Simulation summary

| crystal | space group | method | result |
|---|---|---|---|
| BiAlPb2O6 | Fm-3m, no. 225 | r2SCAN | cell volume V 511.8 Å³; number of formula units Z 4 |
| Cu6Sr2As5 | I4/mmm, no. 139 | PBEsol | conventional cell volume (26 atoms) 452.6 Å³ |
| CsNiC3N3 | C2, no. 5 | r2SCAN | unit cell volume 358.7 Å³; number of atoms in the cell 16 |
| C | Fd-3m | rSCAN | unit cell volume 45.03 Å³; number of atoms in the cell 8; volume per atom 5.628 Å³ |
| MoTaN2 | P-6m2, no. 187 | BLYP | cell volume (8 atoms) 87.82 Å³ |
| ScB3N4 | P-43m, no. 215 | SCAN | volume of the conventional unit cell (8 atoms) 62.42 Å³ |
| Cu2LuTbO2Se2 | P4mm, no. 99 | r2SCAN | unit cell volume (8 atoms) 128.8 Å³ |
| IrCoZrHf | F-43m, no. 216 | r2SCAN | unit cell volume (Z = 4) 273.3 Å³; volume per atom 17.08 Å³ |